According to r²SCAN, Sr2CuO4 (strontium copper oxide) in I4/mmm has a ρλ along the worst axis of 477 ×10⁻¹⁶ Ω m².
At the r²SCAN level, CaBaLiKH6 in F-43m shows a rigidity modulus of 22 GPa and a Young's modulus of 53 GPa.
According to r²SCAN, Al2CuIr2FeZr2 in P-4m2 has a formation energy per atom of -0.69 eV/atom.
At the r2SCAN+U+rVV10 level, LiV2I6 (lithium vanadium iodide) in C2 shows a depth of the other spin channel's band edge below the valence band maximum of 0.62 eV and an energy separation between the spin-up and spin-down conduction band minima of 1.43 eV.
At the r²SCAN level, the Co-Pt-Zn compound CoPt2Zn in P4/mmm shows a cohesive energy Ec including the spin-orbit interaction of 4.45 eV/atom.
At the r²SCAN level, Sr2AgHg in Amm2 shows an average QTAIM atomic volume of Sr of 23.4 Å^3, an average QTAIM atomic volume of Ag of 40.3 Å^3 and an average QTAIM atomic volume of Hg of 43.5 Å^3.
According to r2SCAN+U, Ca3CmTi4O12 in Pm has a ρλ along the worst axis of 60.6 ×10⁻¹⁶ Ω m² and a degree of transport spin polarisation of -100 %.
At the r2SCAN+U level, TlPuO5As in C2/c shows an energy above the convex hull of 38 meV per atom and a crystallographic density Dx of 7.47 g/cm³.
At the r²SCAN level, the Mg-Zr-Pd compound MgZr3Pd12 in P4/mmm shows an unscreened Drude plasma energy of 3.46 eV, a lowest bare plasma energy over all polarisations of 2.70 eV, a ħω of the lowest plasmon of 9.09 eV, a solar absorptivity of the opaque material of 44 %, a daylight transmittance of a 10 nm film of 9 % and a spectral width of the hyperbolic regime of 0.00 eV.
At the HSE level, NaYN4H8 in Cc shows a calculated band gap of 4.41 eV.
According to r²SCAN, a random solid solution of Ta0.476V1.524C in P-3m1 has an atomic volume of 11.6 Å3/atom.
At the r²SCAN level, Cs4YF7 in C2/m shows an energy above the convex hull of 60 meV per atom, an E_coh of 4.48 eV/atom and a crystallographic density Dx of 4.06 g/cm³.
At the HSE level, CaCu2F6 (calcium copper fluoride) in C2/m shows a largest absolute integrated magnetization in any Cu atomic sphere of 0.82 Bohr magnetons.
According to r2SCAN+rVV10, AlS (aluminum sulfide) in C2/m has a hole band mass in a direction inclined at 10° to [100] of 0.23 m₀, a m*h,b of 5.3 m₀ and a hole mass 10° off the ab-plane normal of 8.4 m₀.
According to optB86b-vdW, IrNi2MgB (iridium nickel magnesium boride) in P4/mmm has an atomic volume of 12.2 Å3/atom.
According to r2SCAN+rVV10, Sc5Se2S6(110) in P4332 has a work function φ of 5.59 eV.
At the r2SCAN+rVV10 level, Au(001)/δ-MoN-structured MoN(0001) shows an ideal work of separation of 1.99 J/m2, a Wad (capped at 2γ_metal) of 1.99 J/m2, a contact angle θ of 64.5 deg and a film–substrate separation of 1.53 Å.
According to r²SCAN, the Y-Rh-Pd-In compound Y3RhPd2In3 in P-62m (remark: metallic, and in good metals electrons carry most of the heat) has a B/G of 3.81, a longitudinal speed of sound of 4.08 km s⁻¹, a shear wave velocity of 1.80 km s⁻¹, a Debye sound velocity vD of 2.03 km s⁻¹, a θD of 217 K and a minimum lattice thermal conductivity κ_min of 0.55 W/(m K).
At the HSEsol+SOC level, the Ni-Cu-Al compound Ni3CuAl2 in P4/mmm shows an average DOS within approximately ±0.2 eV of the Fermi level of 0.298 states/eV per atom.
At the r2SCAN+rVV10 level, HgCPN in P21/m shows a calculated band gap of 2.57 eV.
At the r²SCAN level, Ca3MgO4 in Cmmm shows an energy above the convex hull of 85 meV per atom, an E_coh of 5.49 eV/atom and a crystallographic density Dx of 3.41 g/cm³.
At the GGA-PBEsol level, Ag2CO3 in P21/m (-0.75% uniaxial strain along [100]) (remark: doubtful) shows a harmonic mean of the directional hole effective masses of 1.062 m₀.
According to r²SCAN, Ta2WMo in P4/mmm has a Ta 5d PDOS per atom integrated over occupied states of 3.9, a centre of gravity of the occupied Ta 5d states with respect to the Fermi energy of -2.07 eV, a W 5d PDOS per atom integrated over occupied states of 5.0, a centre of gravity of the occupied W 5d states with respect to the Fermi energy of -2.04 eV, a Mo 4d PDOS per atom integrated over occupied states of 5.3 and a centre of gravity of the occupied Mo 4d states with respect to the Fermi energy of -1.92 eV.
At the r²SCAN level, Ti4SiC2S in P-6m2 shows an a-axis lattice constant of 3.128 Å, a length of lattice vector c of 11.99 Å, a crystallographic density Dx of 4.507 g/cm³ and an average nearest-neighbor distance of 2.250 Å.
According to r²SCAN, CdAs2O6 in P-31m has a band gap Eg neglecting spin-orbit coupling (r2SCAN) of 3.07 eV.
According to r2SCAN+rVV10, cubic Nb(100) grown on tetragonal MgF2(100), coincidence cell 3 (remark: this method failed a lab check: work of separation) has an ideal work of separation of 0.742 J/m2.
According to r²SCAN, Sr2GeO4 in Fddd (at 300 K) has a 100 × F_cubic/F_harmonic at classical thermal displacements of 17, a 100 × τ_4ph⁻¹/τ_total⁻¹ for heat-carrying modes of 5 and a coherence contribution to lattice thermal conductivity in percent of 7.
At the r²SCAN level, CaHf7O15 (calcium hafnium oxide) in P-1 shows an electron DOS effective mass of 7.3 m₀, an electron effective density of states (Nc) at 300 K of 5e+20 per cm³, a gap to the next-higher conduction band of 0.01 eV, an effective hole mass of 2.8 m₀, a hole DOS mass mdh of 4.5 m₀ and a valence-band effective DOS at 300 K of 2.4e+20 per cm³.
According to GW (G0W0@r2SCAN), Ga2Cu2SeS3 in C2 has a spectral weight of the quasiparticle peak at the VBM of 0.72 and a quasiparticle weight at the conduction band minimum of 0.79.
At the r2SCAN+rVV10 level, amorphous (Bi2O3)0.59(Nb2O5)0.41 (remark: a learned potential made the glass; this method failed its lab check; its conductivities tend to be low) shows an Allen–Feldman thermal conductivity κAF at 300 K of 0.576 W/(m K) and a heat diffusivity at 300 K of 0.274 mm²/s.
According to r²SCAN, CaPdO3 (calcium palladium oxide) in Cmcm has an atomic volume of 11.2 Å3/atom.
At the r²SCAN level, YZrGe4 (yttrium zirconium germanide) in Amm2 shows a ρλ along the worst axis of 58.6 ×10⁻¹⁶ Ω m².